First-principles data

| crystal | symmetry | system | theory | result |
|---|---|---|---|---|
| MgHgS2 | P-4m2, no. 115 | - | PBE+D3 | hole mass (harmonic mean over directions) 0.390 m_e; shear modulus (Hill average) 14.40 GPa; Young's modulus (Hill average) 39.99 GPa; elastic constant C11 87.86 GPa; elastic constant C12 43.43 GPa |
| TlAg3S2 | C2/m, no. 12 | - | DFT-PBE | magnetic moment 0.00 μB/atom |
| BaMgZnS3 | Cmcm, no. 63 | temperature: 300 | Boltzmann equation in PET-MAD, on a structure that the potential relaxed and DFT didn't | mean lattice thermal conductivity at 300 K by the Boltzmann equation in a learned potential 1.76 W/(m K); lattice thermal conductivity in its best direction at 300 K by the Boltzmann equation in a learned potential 2.42 W/(m K); lattice thermal conductivity in its worst direction at 300 K by the Boltzmann equation in a learned potential 1.30 W/(m K); ratio of the best direction's lattice thermal conductivity to the worst's at 300 K by the Boltzmann equation in a learned potential 1.86; mean lattice thermal conductivity with one isotope of each element at 300 K by the Boltzmann equation in a learned potential 1.78 W/(m K); mean width of the phonons, as a share of their frequency, at 300 K by the Boltzmann equation in a learned potential 3.9 % |
| AlPaMoO7 | R3m, no. 160 | - | DFT-r2SCAN | density 3.46 g/cm³; energy above competing phases 93 meV/atom; cohesive energy 6.45 eV/atom |
| CaPt4Ge2 | I4/mcm, no. 140 | spin polarisation off | DFT-r2SCAN | formation energy -0.61 eV/atom |
| RbHgRhCl6 | Imma, no. 74 | - | DFT-HSE06 | calculated band gap 1.98 eV |
| MgCuO2 | R3m | - | MACE-MPA-0 (machine-learned potential) | elastic constant C44 25.66 GPa; Poisson's ratio (Hill average) 0.380; longitudinal speed of sound in a polycrystal 6.209 km/s; transverse speed of sound in a polycrystal 2.731 km/s; elastic Debye temperature 401.2 K |
| CaLaPtGe | Amm2 | - | DFT-r2SCAN | density 7.32 g/cm³; energy above competing phases 63 meV/atom; cohesive energy 4.88 eV/atom; states at Fermi level 0.48 per eV per atom |